Simulation summary

We ran r2SCAN on gamma-Sb₂O₃ and found that its mean electron effective mass is 0.69 m_e.
We ran r2SCAN on Li₂BaSbH [Cmcm] and found that its nearest neighbours (Li–H) is 1.95 Å, its nearest neighbours (Li–Sb) is 2.82 Å and its nearest neighbours (Ba–H) is 3.15 Å.
We ran r2SCAN on Y₄B₃ [P2₁/c] and found that its magnetisation is 0.00 T, its size of the spin polarisation at Fermi level is 0.00 % and its lead of parallel spins over the best other order is -7 meV per magnetic atom.
We ran r²SCAN+rVV10 on Cs₃AgHg₂Cl₈ [P3̄m1] and found that its calculated band gap is 1.84 eV.
When Ba2Sr2Bi2O [I4/mmm] is calculated with r²SCAN+rVV10, the rms displacement at 298 K (O, c) is 0.209 Å and the rms displacement at 298 K (O, perpendicular to c) is 0.093 Å.
We ran r²SCAN+D4 on rock salt TiN [Fm3̄m] and found that its formation energy is -2.03 eV/atom. As measured, it has a formation enthalpy of -80.5 kcal/mol (face-centred cubic).
We ran r2SCAN on RaLaFe₂O₅ [P4/mmm] and found that its largest atomic moment is 3.59 μB, its magnetisation is 0.00 T and its lead of parallel spins over the best other order is -167 meV per magnetic atom.
When C12H8Cl2O9Pb2S2 [P-1] is calculated with HSE06, the calculated band gap is 4.03 eV.